Crystal & Space group & Functional & Volume of the conventional unit cell [Å³] & Number of formula units Z & Volume per atom [Å³] \\
\hline
Au4 Ti1 & No. 71 & DFT (r2SCAN) & 172.5 & 2 & 17.25 \\